Calculations on monoclinic HfPtS₂Se₂ (space group Pm, no. 6) with PBE+D3(BJ) yield a unit cell volume of 125.6 Å³, a number of atoms in the cell of 6 and a volume per atom of 20.94 Å³. With r2SCAN+U, we obtain for MgNiAl4O8 (space group R3m) a unit cell volume (hexagonal axes) of 394.4 Å³, a number of formula units Z of 3 and a volume per atom of 9.390 Å³. With GGA-PBEsol, we obtain for CdSb2TiS6 (space group R3) a unit cell volume (hexagonal axes) of 663.8 Å³ and a number of atoms in the cell of 30. With r²SCAN, we obtain for cubic As₆Ir₇Mg₄ (space group Im-3m, no. 229) a unit cell volume of 534.5 Å³ and a number of atoms in the cell of 34. Calculations on monoclinic C₆H₁₄N₂O₉ (space group C2/c, no. 15) with r2SCAN+rVV10 yield a unit cell volume of 1081 Å³ and a number of atoms in the cell of 124. With r²SCAN, we obtain for orthorhombic Ag₃F₆Pb (space group Cmmm, no. 65) a unit cell volume of 342.0 Å³ and a number of atoms in the cell of 20. Calculations on triclinic As₂CuS₆V (space group P1, no. 1) with r2SCAN+rVV10 yield a unit cell volume (Z = 1) of 203.4 Å³. Calculations on orthorhombic In₃Mg₂Y (space group Cmmm, no. 65) with GGA-PBEsol yield a unit cell volume of 275.9 Å³, a number of atoms in the cell of 12 and a volume per atom of 22.99 Å³.